Calculated properties

Compound, Space group, Case, Theory, Remark, Result
UCuRbS3 (010) surface, No. 63, "Rb-terminated, with 2 S beneath", r²SCAN, -, azimuthally averaged tensile surface stress -0.1 N/m
Ni2Mn3Y, No. 191, -, PBEsol+SOC, not the ground state, D(E) averaged from about 0.2 eV below to about 0.2 eV above EF 1.345 states/eV per atom; highest spin moment of any atom 0.980 μ_B; largest single-atom μ_orb (magnitude) 0.024 μ_B